{"formula": "Hf3Ga2Al2", "sg": "Immm, orthorhombic", "xc": "r2SCAN meta-GGA", "average QTAIM charge of Hf [e]": 1.02, "average QTAIM charge of Ga [e]": -1.47, "average QTAIM charge of Al [e]": -0.07}
{"formula": "La3Sc2S7", "sg": "C2/m", "xc": "r2SCAN meta-GGA", "average QTAIM charge of La [e]": 1.87, "average QTAIM charge of Sc [e]": 1.83, "average QTAIM charge of S [e]": -1.32}
{"formula": "Mg4NiCu", "sg": "P4/mcc, tetragonal", "xc": "r2SCAN meta-GGA", "average QTAIM charge of Mg [e]": 1.33, "average QTAIM charge of Ni [e]": -2.98, "average QTAIM charge of Cu [e]": -2.35}
{"formula": "TmAlGe", "sg": "Cmcm, orthorhombic", "xc": "r2SCAN meta-GGA", "average QTAIM charge of Tm [e]": 1.48, "average QTAIM charge of Al [e]": 0.64, "average QTAIM charge of Ge [e]": -2.12}